Calculated properties

crystal & space group & functional & result \\
\hline
TlBi2 & P6/mmm & r²SCAN+rVV10 & EFG Vzz (Bi) -9.89 ×10²¹ V/m²; electric field gradient asymmetry η at the bismuth nucleus 0.00; magnitude of the Bi quadrupole coupling constant 101 MHz; Bi NQR frequency ν_NQR (highest line) 16.8 MHz \\
BaCaCuSi3 & Fmmm & r²SCAN & EFG Vzz (Ba) 6.45 ×10²¹ V/m²; electric field gradient asymmetry η at the barium nucleus 0.63; magnitude of the Ba quadrupole coupling constant 36.8 MHz; Ba NQR frequency ν_NQR (highest line) 19.6 MHz; EFG Vzz (Ca) 0.48 ×10²¹ V/m²; electric field gradient asymmetry η at the calcium nucleus 0.11 \\
SrCa2Ga2Al2 & R-3m & r²SCAN & EFG Vzz (Sr) -0.89 ×10²¹ V/m²; electric field gradient asymmetry η at the strontium nucleus 0.00; magnitude of the Sr quadrupole coupling constant 6.55 MHz; Sr NQR frequency ν_NQR (highest line) 1.09 MHz; EFG Vzz (Ca) 2.31 ×10²¹ V/m²; electric field gradient asymmetry η at the calcium nucleus 0.00 \\
ErCo4B4 & P42/nmc & r²SCAN & EFG Vzz (Co) -1.91 ×10²¹ V/m²; electric field gradient asymmetry η at the cobalt nucleus 0.35; magnitude of the Co quadrupole coupling constant 19.4 MHz; Co NQR frequency ν_NQR (highest line) 4.11 MHz; EFG Vzz (B) -0.55 ×10²¹ V/m²; electric field gradient asymmetry η at the boron nucleus 0.45 \\